Computed values

DFT (PBEsol) predicts that ThCr2Si2-type Co<sub>2</sub>ScSi<sub>2</sub> has a volume of the unit cell (Z = 2) of 132.4 Å³. r2SCAN meta-GGA predicts that SmCrGe3 (P63/mmc) has a unit cell volume (Z = 2) of 188.8 Å³. DFT (PBE) predicts that BiCuOTe (P4/nmm) has a cell volume V of 161.9 Å³ and a number of atoms in the cell of 8. SevenNet-l3i5 (machine-learned potential) gives Sr3GeO5 (P-43m) a volume of the conventional unit cell (Z = 1) of 153.3 Å³ and a volume per atom of 17.03 Å³. PBE+U predicts that LaO<sub>12</sub>V<sub>5</sub> (R-3m) has a unit cell volume (hexagonal axes, 54 atoms) of 700.9 Å³. r2SCAN meta-GGA gives Ag<sub>2</sub>InSbTe<sub>4</sub> (C2) a conventional cell volume (Z = 2) of 571.9 Å³. DFT-LDA predicts that GeW (P4/nmm) has a cell volume V of 59.36 Å³ and a number of atoms in the cell of 4. DFT (PBEsol) predicts that stannite-type Cu<sub>2</sub>HgS<sub>4</sub>Sn has a volume of the conventional unit cell (Z = 2) of 335.5 Å³.